Calculations on KNa3Ni4F12 (Pm, monoclinic) with PBE+U yield a volume of the conventional unit cell of 245.4 Å³ and a number of formula units Z of 1.

Calculations on Cu2BeGeS4 (I-4) with r2SCAN+rVV10 yield a volume of the conventional unit cell (Z = 2) of 271.2 Å³.

Calculations on Al2B2SbAs3 (Cm) with DFT-r2SCAN yield a volume of the conventional unit cell of 310.9 Å³ and a number of atoms in the cell of 16.

With r2SCAN+D4, we obtain for SbTe (R-3m, rhombohedral) a volume of the conventional unit cell (hexagonal axes, 12 atoms) of 366.5 Å³.